crystal; symmetry; method; remark; result
amorphous Ti85Te15 oxide; -; r2SCAN+rVV10; a learned potential made the glass; volumetric mass density 4.20 g/cm3
AlIn5Sb6; P31m; DFT-r2SCAN; -; "crystal density 5.393 g/cm3; average nearest-neighbor distance ⟨d_NN⟩ 2.769 Å; lattice constant a 7.924 Å; lattice parameter c 7.540 Å; average distance from In to its 4 nearest neighbors 2.836 Å; average distance from Al to its 4 nearest neighbors 2.688 Å"